In3AuNi2Y3 (space group P-62m); HSE06 (remark: doubtful: it includes the strain energy of another functional's geometry); E_f: -0.64 eV per atom
inverse spinel Fe2MgO4 (space group Imma); PBEsol; E_f: -1.73 eV per atom [experiment: Fe2MgO4 (magnesioferrite, Fd-3m): formation enthalpy -1440 kJ/mol (298 K)]
SnRh4Y5 (space group P4/mmm); r²SCAN; E_f: -0.84 eV per atom
MnLiTl2H6 (space group P-3m1); HSE06 (remark: doubtful: it includes the strain energy of another functional's geometry); E_f: 0.14 eV per atom
SnInPbBr5 (space group C2/c); r²SCAN+rVV10; E_f: -0.82 eV per atom
ThOS (space group P4/nmm); RPBE; E_f: -2.87 eV per atom
WMoRuRh (space group Pmmm); r²SCAN; E_f: -0.06 eV per atom
SrHf2CoP4 (space group C2/m); r²SCAN; E_f: -1.07 eV per atom
C14 Ru2Y; r²SCAN; E_f: -0.31 eV per atom
InGa3As3N (space group Pm); r²SCAN; E_f: -0.34 eV per atom
In4Ag3LiBa2 (space group P-4m2); PBEsol; E_f: -0.31 eV per atom
Mg6Te5Se (space group C2/m); HSE06; E_f: -1.02 eV per atom
PdAs2F8 (space group C2/m); r²SCAN+rVV10; E_f: -1.95 eV per atom
CrAg8 (space group I4/mmm); r²SCAN; E_f: 0.07 eV per atom
In5P2N2Sb (space group Cm); PET-OMat-S (machine-learned potential); E_f: 0.04 eV per atom
PtV3Nb2 (space group P6_3/mmc); r²SCAN; E_f: -0.35 eV per atom
NaIBr2 (space group P63/mmc); r²SCAN; E_f: -1.06 eV per atom
ScGdO3 (space group R-3); r²SCAN; E_f: -3.73 eV per atom
MgBi2Te4 (space group R-3m); r²SCAN+rVV10; E_f: -0.48 eV per atom
PdTl2F3Cl (space group Amm2); LDA (remark: doubtful: it includes the strain energy of another functional's geometry); E_f: -1.41 eV per atom
Sn3Hg3Th2 (space group Pmmm); r²SCAN; E_f: -0.40 eV per atom
La0.375Sc0.625VO4 (space group I4_1/amd), random solid solution; r²SCAN; E_f: -3.16 eV per atom
CrPdTe4 (space group P2/m); r²SCAN+rVV10; E_f: -0.35 eV per atom
AuIrV4 (space group P4/mmm); TM (remark: doubtful: the cell isn't fully relaxed); E_f: -0.11 eV per atom
Ra2Ag5CmS6 (space group C2/m); r²SCAN; E_f: -1.18 eV per atom
Bi2Ag2O2SSe (space group P4mm); vdW-DF2; E_f: -0.73 eV per atom
AlGa4ScP6 (space group P3m1); HSE06; E_f: -0.63 eV per atom
W2HfO6 (space group P2_1/c); r²SCAN; E_f: -2.65 eV per atom
InTl2KF4 (space group Pm); MS0; E_f: -1.91 eV per atom
C2H18CdN2O12S2 (space group P-1); r²SCAN+rVV10; E_f: -0.97 eV per atom
antiperovskite Fe4N; vdW-DF3-opt2; E_f: -0.10 eV per atom [experiment: formation enthalpy -11.1 kJ/mol (γ', 298 K)]
Ag2Y5Si2 (space group Cmce); r²SCAN; E_f: -0.54 eV per atom